According to Boltzmann equation in r2SCAN+U, α-Cu3V2O8 (remark: without scattering by spins) has a ratio of the best direction's lattice thermal conductivity to the worst's at 300 K by the Boltzmann equation in r2SCAN+U of 2.84, a lattice thermal conductivity in its worst direction at 300 K by the Boltzmann equation in r2SCAN+U of 1.45 W/(m K) and a mean lattice thermal conductivity in r2SCAN+U at 300 K of 2.82 W/(m K).
According to Boltzmann equation in r2SCAN+U, NiWO4 (P2/c) (remark: without scattering by spins) has a ratio of the best direction's lattice thermal conductivity to the worst's at 300 K by the Boltzmann equation in r2SCAN+U of 1.79, a lattice thermal conductivity in its worst direction at 300 K by the Boltzmann equation in r2SCAN+U of 6.88 W/(m K), a mean lattice thermal conductivity at 300 K by the Boltzmann equation in r2SCAN+U of 9.22 W/(m K) and a mean lattice thermal conductivity in r2SCAN+U at 300 K in grains of 50 nm of 5.0 W/(m K).